| Compound | Symmetry | System | Functional | Remark | Result |
|---|---|---|---|---|---|
| tetragonal KNaPrNbO5 | P4/nmm | - | r2SCAN | - | rms displacement at 298 K (K, c) 0.214 Å; rms displacement at 298 K (K, perpendicular to c) 0.131 Å; rms displacement at 298 K (Na, c) 0.093 Å; rms displacement at 298 K (Na, perpendicular to c) 0.096 Å; rms displacement at 298 K (Pr, c) 0.084 Å; rms displacement at 298 K (Pr, perpendicular to c) 0.069 Å |
| rhombohedral Sc4RhPdCu2 | R-3m | - | r2SCAN | - | shear modulus 43.8 GPa; Young's modulus 116 GPa; Poisson ratio 0.33; density 6.25 g/cm³; hydrostatic bulk modulus 113 GPa; universal anisotropy index 0.05 |
| AgBi2Se3Cl | P21/m | - | r2SCAN + SOC | The undoped crystal's own electrons and holes change the coefficient by 10 μV/K or more up to 10¹⁸ per cm³ at 600 K and up to 10¹⁹ at 900 K, and the second set's often at heavier doping and lower temperature too. Those values hang on the gap, and on giving electrons and holes the same relaxation time. r2SCAN usually makes a gap too narrow. HSE06 gives these bands a gap of 0.81 eV | undoped carriers of each sign (300 K) 1e+15 per cm³; undoped carriers of each sign (600 K) 6.1e+17 per cm³; undoped carriers of each sign (900 K) 7.2e+18 per cm³ |
| orthorhombic Pd14CuSb | Amm2 | - | r2SCAN | - | mean Bader basin volume (Pd) 15.2 Å³; mean Bader basin volume (Cu) 11.4 Å³; mean Bader basin volume (Sb) 16.1 Å³ |
| monoclinic LiCaAlN2 | P2_1/c | hole-type charge carriers | HSE06 + SOC | - | highest power factor over relaxation time (300 K) 23 ×10¹⁰ W/(m K² s); highest power factor over relaxation time (600 K) 52 ×10¹⁰ W/(m K² s); highest power factor over relaxation time (900 K) 62 ×10¹⁰ W/(m K² s) |
| BaPu2Cl8 | P-1 | - | r2SCAN+rVV10 | - | effective density of valence states at 300 K 1.3e+21 per cm³; distance to the next valence band of its spin 0.03 eV; distance to the valence top of the other spin 1.88 eV |
| Ba4BiAsO | I4mm | - | r2SCAN+rVV10 shifted to the HSE06 gap | - | theoretical onset above band gap 0.03 eV; onset of direct absorption at 10 per μm 2.13 eV; direct absorption at 589 nm 9.0 per μm; efficiency of an ideal solar cell 0.5 μm thick by direct absorption 31.7 % |
| tetragonal Nb2Pt | P4_2/mnm | - | r2SCAN | - | energy of formation -0.5 eV per atom |